## monoclinic CaAg<sub>2</sub>AlF<sub>8</sub> [P2/m]
r2SCAN results
site-resolved magnetic moment (Ag): 0.33 Bohr magnetons